Sm2Rh2Cd (P4/mbm, No. 127) / DFT-r2SCAN / unit cell volume: 217.8 Å³ / number of atoms in the cell: 10 / volume per atom: 21.78 Å³
LiTlO2 (I4_1/amd, No. 141) / DFT-HSE06 / volume of the unit cell: 190.6 Å³ / number of atoms in the cell: 16
CaSc2ZrO6 (R3, No. 146) / DFT-r2SCAN / cell volume (hexagonal axes, 30 atoms): 375.3 Å³
Sn2C3Si7 (Cm, No. 8) / DFT-PBE / volume of the conventional unit cell: 383.8 Å³ / number of formula units Z: 2
Li2PdH2 (I4/mmm, No. 139) / SevenNet-0 (machine-learned potential) / unit-cell volume: 99.99 Å³ / number of formula units Z: 2 / volume per atom: 9.999 Å³
HgIn2TeSe3 (Cm, No. 8) / DFT-PBEsol / cell volume (Z = 2): 419.7 Å³
MgCu4In (F-43m, No. 216) / DFT-r2SCAN / unit cell volume: 341.0 Å³ / number of formula units Z: 4
IrV3O9 (C2/c, No. 15) / r²SCAN+U+rVV10 / cell volume V: 780.5 Å³ / number of atoms in the cell: 52 / volume per atom: 15.01 Å³
Rb2Cu2STe (Amm2, No. 38) / DFT-HSE06 / volume of the conventional unit cell: 425.1 Å³ / number of atoms in the cell: 12 / volume per atom: 35.42 Å³
molybdenum tribromide (R-3c, No. 167) / r²SCAN+U+rVV10 / cell volume (hexagonal axes): 643.9 Å³ / number of atoms in the cell: 24
Hf2SnS4Se2 (P-3m1) / SevenNet-0+D3(BJ) (machine-learned potential) / unit-cell volume (9 atoms): 204.9 Å³
InGa6P7 (R3m, No. 160) / DFT-r2SCAN / unit cell volume (hexagonal axes): 882.3 Å³ / number of formula units Z: 3 / volume per atom: 21.01 Å³
Na4BaP2 (R-3m, No. 166) / DFT-PBEsol / conventional cell volume (hexagonal axes, 21 atoms): 520.5 Å³
ZnFe2GeN4 (P222_1, No. 17) / DFT-r2SCAN / volume of the conventional unit cell: 892.0 Å³ / number of atoms in the cell: 80
zinc-blende silicon carbide / PET-MAD-S 1.6 (machine-learned potential) / volume of the unit cell (8 atoms): 82.78 Å³ / volume per atom: 10.35 Å³
Al2B2P3Sb (R3m) / DFT-r2SCAN / cell volume (hexagonal axes, Z = 3): 426.7 Å³
Y8CoIn3 (P6_3mc, No. 186) / DFT-r2SCAN / volume of the conventional unit cell (24 atoms): 660.5 Å³
Pb2ZrSnSe6 (Cm, No. 8) / PET-OMat-S (machine-learned potential) / cell volume: 707.9 Å³ / number of formula units Z: 2 / volume per atom: 35.39 Å³
Mg3NiSi2O8 (Pmc2_1, No. 26) / rigid-ion Morse (force field) / cell volume V (28 atoms): 294.0 Å³ / volume per atom: 10.50 Å³
MgAl2Se4 (I-4, No. 82) / PET-OMat-S (machine-learned potential) / volume of the conventional unit cell (Z = 2): 366.6 Å³
TlMgVO4 (F-43m, No. 216) / DFT-r2SCAN / unit cell volume: 573.4 Å³ / number of formula units Z: 4
Zr3TiO8 (I-42m, No. 121) / DFT-r2SCAN / unit cell volume: 265.9 Å³ / number of formula units Z: 2 / volume per atom: 11.08 Å³
Sr2ScNbO6 (P4/mmm, No. 123) / PET-OMAD-S (machine-learned potential) / unit cell volume (10 atoms): 131.4 Å³
Na2H4Te2O7 (P-1) / DFT-r2SCAN / unit cell volume (30 atoms): 389.1 Å³